Calculated properties

We ran PET-MAD-S 1.6 (machine-learned potential) on Ra2CdSeO6 (space group Fm-3m) and found that its lowest optical phonon frequency at Γ (imaginary shown as negative) is 107.1 cm-1.

We ran SevenNet-0 (machine-learned potential) on Fe₃GeO₄ (space group No. 121) (remark: not the ground state) and found that its lowest optical phonon frequency at Γ (imaginary shown as negative) is 34.47 cm-1.

When Fe2Ni (space group Fd-3m) is calculated with PET-OMat-S (machine-learned potential), the lowest optical phonon frequency at Γ (imaginary shown as negative) is 70.03 cm-1.

When Ru₂Ni₄CoGe₄ (space group No. 156) is calculated with PET-OMat-S (machine-learned potential), the lowest optical phonon frequency at Γ (imaginary shown as negative) is 47.48 cm-1.

We ran DFT-PBEsol on AlRu₃Ta₂ (space group No. 123) and found that its lowest optical phonon frequency at Γ (imaginary shown as negative) is 87.17 cm-1.

We ran DFT-PBEsol on AgSnGaF6 (space group P3) and found that its lowest optical phonon frequency at Γ (imaginary shown as negative) is 70.67 cm-1, its average high-frequency dielectric constant is 3.216, its direction-averaged n(0) is 1.793 and its birefringence (ne − no) is -0.100.

When Zn₂Pt₂LaSr (space group No. 164) is calculated with DFT-HSE06, the lowest optical phonon frequency at Γ (imaginary shown as negative) is 54.07 cm-1.

We ran PET-OMat-S (machine-learned potential) on RuLaBa₂O₆ (space group No. 2) (at 4 GPa) (remark: not the ground state) and found that its lowest optical phonon frequency at Γ (imaginary shown as negative) is 42.59 cm-1.

When Ba₃OSe₂ (space group No. 164) is calculated with DFT-PBEsol, the lowest optical phonon frequency at Γ (imaginary shown as negative) is 43.79 cm-1, the average high-frequency dielectric constant is 5.475 and the direction-averaged n(0) is 2.340.

When Hf3VP4 (space group P3m1) is calculated with DFT-r2SCAN, the lowest optical phonon frequency at Γ (imaginary shown as negative) is 85.73 cm-1.

We ran DFT-PBEsol on Ga₂Cu₂CaLa (space group No. 164) and found that its lowest optical phonon frequency at Γ (imaginary shown as negative) is 82.81 cm-1.

When ordered AgIn₀.₅Ga₀.₅S₂ (space group No. 121) is calculated with DFT-r2SCAN, the lowest optical phonon frequency at Γ (imaginary shown as negative) is 43.07 cm-1, the average κL at 300 K is 1.287 W/m-K, the lattice contribution to the thermal conductivity normal to the c axis at 300 K is 1.539 W/m-K and the orientation-averaged phonon thermal conductivity at 300 K for isotopically pure material is 1.292 W/m-K.

We ran DFT (LDA) on ordered Si₀.₁Ge₀.₉ (space group No. 119) (+1.6% uniaxial strain along [110]) and found that its lowest optical phonon frequency at Γ (imaginary shown as negative) is 64.96 cm-1.

We ran PET-OMAD-S+D3(BJ) (machine-learned potential) on In₃AgSb₂Te₂ (space group No. 115) (+2% biaxial strain in the (001) plane) and found that its lowest optical phonon frequency at Γ (imaginary shown as negative) is 28.43 cm-1.

When L10 CuAu is calculated with DFT (LDA), the lowest optical phonon frequency at Γ (imaginary shown as negative) is 150.6 cm-1.

When Mn₈N (space group No. 225) is calculated with DFT-PBEsol (remark: doubtful), the lowest optical phonon frequency at Γ (imaginary shown as negative) is 117.9 cm-1.